{"compound": "orthorhombic Y-Ni-Al compound YNiAl", "space_group": "Pnma", "method": "r²SCAN", "spectral reflectance R(λ) at 450 nm [%]": 53, "spectral reflectance R(λ) at 550 nm [%]": 56, "spectral reflectance R(λ) at 633 nm [%]": 58, "spectral reflectance R(λ) at 650 nm [%]": 57}
{"compound": "orthorhombic LuTe₃ (lutetium telluride)", "space_group": "Cmcm", "method": "r2SCAN+rVV10", "spectral reflectance R(λ) at 450 nm [%]": 26, "spectral reflectance R(λ) at 550 nm [%]": 51, "spectral reflectance R(λ) at 633 nm [%]": 65, "spectral reflectance R(λ) at 650 nm [%]": 66}
{"compound": "hexagonal Zr", "space_group": "P6₃/mmc", "method": "r²SCAN", "spectral reflectance R(λ) at 450 nm [%]": 56, "spectral reflectance R(λ) at 550 nm [%]": 55, "spectral reflectance R(λ) at 633 nm [%]": 57, "spectral reflectance R(λ) at 650 nm [%]": 58}
{"compound": "ScRh3Al2", "space_group": "P-3m1", "method": "r²SCAN", "spectral reflectance R(λ) at 450 nm [%]": 37, "spectral reflectance R(λ) at 550 nm [%]": 49, "spectral reflectance R(λ) at 633 nm [%]": 56, "spectral reflectance R(λ) at 650 nm [%]": 56}
{"compound": "monoclinic Hf-Pd-Ga compound Hf₂Pd₂Ga₃", "space_group": "C2/m", "method": "r²SCAN", "spectral reflectance R(λ) at 450 nm [%]": 53, "spectral reflectance R(λ) at 550 nm [%]": 57, "spectral reflectance R(λ) at 633 nm [%]": 57, "spectral reflectance R(λ) at 650 nm [%]": 57}
{"compound": "monoclinic Ag-Au-In compound Ag₈AuIn₂", "space_group": "C2/m", "method": "r²SCAN", "spectral reflectance R(λ) at 450 nm [%]": 70, "spectral reflectance R(λ) at 550 nm [%]": 80, "spectral reflectance R(λ) at 633 nm [%]": 80, "spectral reflectance R(λ) at 650 nm [%]": 81}
{"compound": "monoclinic In-Ga-Sn compound In₄GaSn₄", "space_group": "P2/m", "method": "r²SCAN", "spectral reflectance R(λ) at 450 nm [%]": 88, "spectral reflectance R(λ) at 550 nm [%]": 87, "spectral reflectance R(λ) at 633 nm [%]": 84, "spectral reflectance R(λ) at 650 nm [%]": 84}
{"compound": "rhombohedral Cu-Au-Zn compound CuAu₃Zn₄", "space_group": "R-3m", "method": "r²SCAN", "spectral reflectance R(λ) at 450 nm [%]": 59, "spectral reflectance R(λ) at 550 nm [%]": 60, "spectral reflectance R(λ) at 633 nm [%]": 76, "spectral reflectance R(λ) at 650 nm [%]": 81}
{"compound": "monoclinic CaLa₃Y₂Se₆ (calcium lanthanum yttrium selenide)", "space_group": "C2/m", "method": "r2SCAN+rVV10", "spectral reflectance R(λ) at 450 nm [%]": 9, "spectral reflectance R(λ) at 550 nm [%]": 27, "spectral reflectance R(λ) at 633 nm [%]": 34, "spectral reflectance R(λ) at 650 nm [%]": 39}
{"compound": "tetragonal Ag-Ga-Sn compound Ag₁₂GaSn₃", "space_group": "P4/mmm", "method": "r²SCAN", "spectral reflectance R(λ) at 450 nm [%]": 61, "spectral reflectance R(λ) at 550 nm [%]": 71, "spectral reflectance R(λ) at 633 nm [%]": 86, "spectral reflectance R(λ) at 650 nm [%]": 87}
{"compound": "tetragonal Yb₂CdGe₂ (ytterbium cadmium germanide)", "space_group": "P4/mbm", "method": "r²SCAN", "spectral reflectance R(λ) at 450 nm [%]": 45, "spectral reflectance R(λ) at 550 nm [%]": 40, "spectral reflectance R(λ) at 633 nm [%]": 47, "spectral reflectance R(λ) at 650 nm [%]": 48}
{"compound": "orthorhombic Au₂SiTe₃", "space_group": "Imm2", "method": "r2SCAN+rVV10", "spectral reflectance R(λ) at 450 nm [%]": 35, "spectral reflectance R(λ) at 550 nm [%]": 35, "spectral reflectance R(λ) at 633 nm [%]": 37, "spectral reflectance R(λ) at 650 nm [%]": 37}
{"compound": "orthorhombic BiIn₂WO₈ (bismuth indium tungsten oxide)", "space_group": "Cmmm", "method": "r²SCAN", "spectral reflectance R(λ) at 450 nm [%]": 19, "spectral reflectance R(λ) at 550 nm [%]": 16, "spectral reflectance R(λ) at 633 nm [%]": 15, "spectral reflectance R(λ) at 650 nm [%]": 14}
{"compound": "tetragonal Cu-Ag compound Cu₂Ag₅", "space_group": "I4/mmm", "method": "r²SCAN", "spectral reflectance R(λ) at 450 nm [%]": 68, "spectral reflectance R(λ) at 550 nm [%]": 83, "spectral reflectance R(λ) at 633 nm [%]": 91, "spectral reflectance R(λ) at 650 nm [%]": 92}
{"compound": "orthorhombic Zn-Ga-Sn compound Zn₂Ga₁₀Sn", "space_group": "Fmmm", "method": "r²SCAN", "spectral reflectance R(λ) at 450 nm [%]": 90, "spectral reflectance R(λ) at 550 nm [%]": 90, "spectral reflectance R(λ) at 633 nm [%]": 90, "spectral reflectance R(λ) at 650 nm [%]": 90}
{"compound": "orthorhombic NdRh₃Si₂ (neodymium rhodium silicide)", "space_group": "Imma", "method": "r²SCAN", "spectral reflectance R(λ) at 450 nm [%]": 45, "spectral reflectance R(λ) at 550 nm [%]": 55, "spectral reflectance R(λ) at 633 nm [%]": 55, "spectral reflectance R(λ) at 650 nm [%]": 54}
{"compound": "Nb2Pd6Pt", "space_group": "C2/m", "method": "r²SCAN", "spectral reflectance R(λ) at 450 nm [%]": 57, "spectral reflectance R(λ) at 550 nm [%]": 58, "spectral reflectance R(λ) at 633 nm [%]": 57, "spectral reflectance R(λ) at 650 nm [%]": 58}
{"compound": "orthorhombic Sc-Mg-Al compound Sc₂Mg₃Al₂", "space_group": "Cmmm", "method": "r²SCAN", "spectral reflectance R(λ) at 450 nm [%]": 66, "spectral reflectance R(λ) at 550 nm [%]": 67, "spectral reflectance R(λ) at 633 nm [%]": 69, "spectral reflectance R(λ) at 650 nm [%]": 68}
{"compound": "hexagonal Pd-Au-Al compound Pd₃Au₃Al₂", "space_group": "P-62m", "method": "r²SCAN", "spectral reflectance R(λ) at 450 nm [%]": 46, "spectral reflectance R(λ) at 550 nm [%]": 47, "spectral reflectance R(λ) at 633 nm [%]": 59, "spectral reflectance R(λ) at 650 nm [%]": 63}
{"compound": "orthorhombic Sc₃Pd₄P₄ (scandium palladium phosphide)", "space_group": "Immm", "method": "r²SCAN", "spectral reflectance R(λ) at 450 nm [%]": 45, "spectral reflectance R(λ) at 550 nm [%]": 46, "spectral reflectance R(λ) at 633 nm [%]": 47, "spectral reflectance R(λ) at 650 nm [%]": 46}
{"compound": "orthorhombic Ca-Cu-Ga compound Ca₃Cu₉Ga₂", "space_group": "Immm", "method": "r²SCAN", "spectral reflectance R(λ) at 450 nm [%]": 56, "spectral reflectance R(λ) at 550 nm [%]": 60, "spectral reflectance R(λ) at 633 nm [%]": 68, "spectral reflectance R(λ) at 650 nm [%]": 69}
{"compound": "orthorhombic La-Zn-In compound La₃Zn₃In₂", "space_group": "Cmcm", "method": "r²SCAN", "spectral reflectance R(λ) at 450 nm [%]": 56, "spectral reflectance R(λ) at 550 nm [%]": 56, "spectral reflectance R(λ) at 633 nm [%]": 57, "spectral reflectance R(λ) at 650 nm [%]": 57}
{"compound": "tetragonal Sc₂TiAuN (scandium titanium gold nitride)", "space_group": "P4/mmm", "method": "r²SCAN", "spectral reflectance R(λ) at 450 nm [%]": 48, "spectral reflectance R(λ) at 550 nm [%]": 52, "spectral reflectance R(λ) at 633 nm [%]": 48, "spectral reflectance R(λ) at 650 nm [%]": 47}
{"compound": "Y3Mg3CuGaAl", "space_group": "P-6", "method": "r²SCAN", "spectral reflectance R(λ) at 450 nm [%]": 54, "spectral reflectance R(λ) at 550 nm [%]": 64, "spectral reflectance R(λ) at 633 nm [%]": 60, "spectral reflectance R(λ) at 650 nm [%]": 60}
{"compound": "Y6As2P3Te", "space_group": "C2/m", "method": "r²SCAN", "spectral reflectance R(λ) at 450 nm [%]": 35, "spectral reflectance R(λ) at 550 nm [%]": 35, "spectral reflectance R(λ) at 633 nm [%]": 34, "spectral reflectance R(λ) at 650 nm [%]": 34}
{"compound": "orthorhombic Al₂ZnPdIr₂Zr₃", "space_group": "Amm2", "method": "r²SCAN", "spectral reflectance R(λ) at 450 nm [%]": 53, "spectral reflectance R(λ) at 550 nm [%]": 57, "spectral reflectance R(λ) at 633 nm [%]": 56, "spectral reflectance R(λ) at 650 nm [%]": 56}
{"compound": "HfZrCu6", "space_group": "R-3", "method": "r²SCAN", "spectral reflectance R(λ) at 450 nm [%]": 50, "spectral reflectance R(λ) at 550 nm [%]": 53, "spectral reflectance R(λ) at 633 nm [%]": 53, "spectral reflectance R(λ) at 650 nm [%]": 53}
{"compound": "tetragonal La-Mg-Ag-In compound La₂MgAg₃In₄", "space_group": "P-4m2", "method": "r²SCAN", "spectral reflectance R(λ) at 450 nm [%]": 47, "spectral reflectance R(λ) at 550 nm [%]": 48, "spectral reflectance R(λ) at 633 nm [%]": 55, "spectral reflectance R(λ) at 650 nm [%]": 55}
{"compound": "orthorhombic CoSi₂ (cobalt silicide)", "space_group": "Cmce", "method": "r²SCAN", "spectral reflectance R(λ) at 450 nm [%]": 37, "spectral reflectance R(λ) at 550 nm [%]": 35, "spectral reflectance R(λ) at 633 nm [%]": 37, "spectral reflectance R(λ) at 650 nm [%]": 37}
{"compound": "RhPd2Au", "space_group": "R-3m", "method": "r²SCAN", "spectral reflectance R(λ) at 450 nm [%]": 65, "spectral reflectance R(λ) at 550 nm [%]": 69, "spectral reflectance R(λ) at 633 nm [%]": 70, "spectral reflectance R(λ) at 650 nm [%]": 71}
{"compound": "orthorhombic Sc-Hf-Sn compound ScHfSn₄", "space_group": "Amm2", "method": "r²SCAN", "spectral reflectance R(λ) at 450 nm [%]": 55, "spectral reflectance R(λ) at 550 nm [%]": 57, "spectral reflectance R(λ) at 633 nm [%]": 57, "spectral reflectance R(λ) at 650 nm [%]": 57}
{"compound": "Mg5Ga4Ge", "space_group": "P4/mmm", "method": "r²SCAN", "spectral reflectance R(λ) at 450 nm [%]": 73, "spectral reflectance R(λ) at 550 nm [%]": 76, "spectral reflectance R(λ) at 633 nm [%]": 69, "spectral reflectance R(λ) at 650 nm [%]": 76}